Compound	Symmetry	Method	Remark	Result
NaCa2ScO4 (sodium calcium scandium oxide)	Fmm2	r2SCAN	-	total magnetic moment 0.00 μB/formula unit
CoAu2O4	Pnma	PBE+U	another spin order may be lower	total magnetic moment 3.00 μB/formula unit
Cd3InS4	I-42m	PBEsol	-	magnetic moment per formula unit 0.00 μB
FeSnF8	C2/m	r2SCAN+U	-	net magnetic moment 0.00 μB per formula unit
Mo-Co compound MoCo3	Pm-3m	WC	-	total magnetic moment 0.32 μB per formula unit
V2Li3SbO6	C2/m	r2SCAN	-	net magnetic moment 0.00 μB per formula unit
Nd3NbO7 (neodymium niobium oxide)	Cmc21	r2SCAN	4f moments left out	net magnetic moment 0.00 μB per formula unit
S3Cl2	C2/c	r2SCAN+rVV10	-	total spin moment 0.00 μB per formula unit